DFT results

Formula & Symmetry & Method & Result \\
\hline
Ti4MnRu3 & P4/mmm & r2SCAN meta-GGA & unit cell volume 115.0 Å³; number of atoms in the cell 8 \\
CsAuHgTe2 & Cmme & r2SCAN meta-GGA & unit-cell volume 761.0 Å³; number of formula units Z 4 \\
HfGeSe & P4/nmm, No. 129 & rev-vdW-DF2 & cell volume V 114.8 Å³; number of atoms in the cell 6; volume per atom 19.13 Å³ \\
Li2TiV3O8 & R-3m & r2SCAN meta-GGA & cell volume (hexagonal axes, 42 atoms) 423.4 Å³ \\
tetragonal perovskite NaTaO$_{3}$ & - & CHGNet 0.3.0 (machine-learned potential) & volume of the conventional unit cell (Z = 2) 123.0 Å³ \\
Ga$_{2}$Te$_{2}$S$_{3}$ & C2/m, No. 12 & rVV10 & conventional cell volume (Z = 2) 370.3 Å³ \\
sodium gold lead selenide (NaAuPbSe$_{2}$) & P2/c, No. 13 & DFT (PBEsol) & volume of the unit cell (10 atoms) 267.1 Å³ \\
copper gold gallium sulfide (CuAuGa$_{2}$S$_{4}$) & I$\bar{4}$, No. 82 & DFT (PBEsol) & unit cell volume 311.4 Å³; number of formula units Z 2 \\
antifluorite Ca$_{2}$Si & - & DFT (PBEsol) & volume of the unit cell (Z = 4) 357.5 Å³ \\
Pd$_{3}$Ni$_{5}$ intermetallic & P2/m, No. 10 & DFT (PBEsol) & volume of the conventional unit cell (Z = 1) 96.74 Å³; volume per atom 12.09 Å³ \\
BaSrHfTiO6 & F-43m & SevenNet-l3i5 (machine-learned potential) & conventional cell volume 543.3 Å³; number of formula units Z 4 \\
Pb$_{2}$Se$_{3}$S & R$\bar{3}$m, No. 166 & HSE06 hybrid DFT & cell volume (hexagonal axes) 1038 Å³; number of formula units Z 6 \\
barium nickel germanide (Ba$_{2}$Ni$_{5}$Ge$_{4}$) & C2/m, No. 12 & r2SCAN meta-GGA & volume of the conventional unit cell (Z = 2) 420.9 Å³ \\
Hf$_{3}$TcRu$_{2}$ intermetallic & P4/mmm, No. 123 & r2SCAN meta-GGA & unit-cell volume (6 atoms) 101.6 Å³ \\
zirconium tantalum carbide (ZrTaC$_{2}$) & Pmmm, No. 47 & PET-OMAD-S (machine-learned potential) & cell volume V (Z = 1) 49.39 Å³; volume per atom 12.35 Å³ \\
Ir$_{2}$Cu$_{5}$ intermetallic & R$\bar{3}$m, No. 166 & DFT (PBEsol) & cell volume V (hexagonal axes) 261.4 Å³; number of formula units Z 3 \\